r2SCAN+rVV10 predicts that Rb₄Pu₃HfSe₈ in R-3m, rhombohedral has a 4p orbital population per Se atom (occupied states) of 4.7 and a centroid of the occupied Se 4p PDOS (EF = 0) of -3.56 eV.